WOCl3 (#136) was studied in r2SCAN+U+rVV10, where its electron effective mass equals 1.50 m_e.
Within r2SCAN+rVV10, BaGa2Bi2 (#139) is found to have an absorption of a small sphere in water (400 to 700 nm) of 11 μm²/μm³ and an absorption of a small sphere in water (700 to 1350 nm) of 4.5 μm²/μm³.
Within DFT (r2SCAN), LaCo2Ga2B (#123) is found to have an interband ε2 (0.5 eV) of 51, an interband ε2 (0.75 eV) of 28, an interband ε2 (1 eV) of 21, an interband ε2 (1.25 eV) of 21, an interband ε2 (1.5 eV) of 18 and an interband ε2 (2 eV) of 17.
Within r2SCAN+U, Ra2MnSi2O7 (#113) is found to have a field gradient Vzz (Si) of 3.30 ×10²¹ V/m² and a field gradient's asymmetry (Si) of 0.72.
Within DFT (r2SCAN), Fe4InSb12 (#204) is found to have a largest spin moment within a sphere of 1.71 μB and a best other order less best altermagnet of -17 meV per magnetic atom.
Within r2SCAN+U, CoMnV4O12 (#1) is found to have an elastic constant (C44) of 26.2 GPa, an elastic constant (C55) of 30.3 GPa, an elastic constant (C66) of 30.7 GPa, an elastic constant (C14) of 0.9 GPa, an elastic constant (C15) of -1.9 GPa and an elastic constant (C16) of -0.5 GPa.
ordered CaTe0.8Se0.2 (#71) (temp. 600 K) was studied in r2SCAN+rVV10, where its lattice thermal conductivity equals 3.3 W/(m K), its isotopically pure lattice thermal conductivity equals 3.4 W/(m K), its lattice thermal conductivity in 100 nm grains equals 2.2 W/(m K), its lattice thermal diffusivity equals 2.5 mm²/s, its isochoric heat capacity equals 1.34 MJ/(m³ K) and its heat capacity weighted anharmonic linewidth percent of frequency equals 4.5.
LaMg2Au2Sn2 (#166) was studied in DFT (r2SCAN), where its mean Bader charge (La) equals 1.44 e, its mean Bader charge (Mg) equals 1.58 e, its mean Bader charge (Au) equals -1.64 e and its mean Bader charge (Sn) equals -0.65 e.
InGa2P3 (#119) was studied in DD-r2SCANH with spin-orbit coupling, where its calculated band gap equals 2.2 eV.
LiSrSb (#62) was studied in r2SCAN+rVV10 shifted to the HSE06 gap, where its refractive index at 589 nm (along a) equals 3.61, its refractive index at 589 nm (along b) equals 3.65 and its refractive index at 589 nm (along c) equals 3.60.
Within RPA+ on r2SCAN's orbitals, Zn_i migration in ZrO2 (monoclinic, neutral charge state) (remark: r2SCAN's gap at that k-point is only 0.29 eV in one structure, and the RPA is unsure at small gaps; this method missed its lab check) is found to have a migration barrier (at least along [0 1 0]) of 2.73 eV.
Within DFT (r2SCAN), EuSi2 (I41/amd) is found to have a resistivity times mean free path along worst axis of 35.7 ×10⁻¹⁶ Ω m².
Mn3Ni9Ga3Al (#221) was studied in DFT (r2SCAN), where its permittivity at 633 nm (ε1) equals 0.45 and its permittivity at 633 nm (ε2) equals 16.
TaPtSe5 (#63) was studied in hybrid DFT (HSE06), where its calculated band gap equals 0.0 eV.
Within HSE06 with spin–orbit coupling, conduction-band electrons in K2Ag4S3 (#12) is found to have a Seebeck coefficient at 600 K (doping 1e+18 per cm³) of -456 μV/K, a Seebeck coefficient at 600 K (doping 1e+19 per cm³) of -263 μV/K and a Seebeck coefficient at 600 K (doping 1e+20 per cm³) of -104 μV/K.
Cs2WCl2F4 (#12) was studied in r2SCAN+U+rVV10, where its hole mass (along b) equals 6.4 m_e.
MgBe2P2 (P-3m1) was studied in hybrid DFT (HSE06), where its calculated band gap equals 1.3 eV.
the FeCo(110) [Pm-3m]/GdScO3(001) [Pnma] interface was studied in r2SCAN+rVV10, where its shortest distance across equals 1.88 Å and its interface dipole equals 1.44 eV.
Within DFT (r2SCAN), K2RhS2 (#71) is found to have an electron effective mass of 1.40 m_e.
Within r2SCAN+rVV10, the NiCl2 homobilayer is found to have a work of separation of 0.217 J/m², a shear stiffness of 11.5 GPa/nm and a gap between the layers' outermost nuclei of 3.11 Å.
Within DFT (r2SCAN), SrInAlO4 (#15) is found to have a calculated least direct gap of 3.40 eV.
Within DFT (r2SCAN), AlSnS2 (#166) is found to have a reflectance (450 nm) of 33 %, a reflectance (550 nm) of 44 %, a reflectance (633 nm) of 44 % and a reflectance (650 nm) of 43 %.
V2Ni (Fmmm) (+2% biaxial strain in the (010) plane) was studied in MEAM (force field) (remark: doubtful: it relaxed to a cell whose proportions differ from the given one's by over 8%), where its lowest optical phonon at the zone centre (negative if imaginary) equals 113.1 cm⁻¹.
Sr2HfSe4 (#11) was studied in DFT (PBEsol), where its hole mass (harmonic mean over directions) equals 1.123 m_e.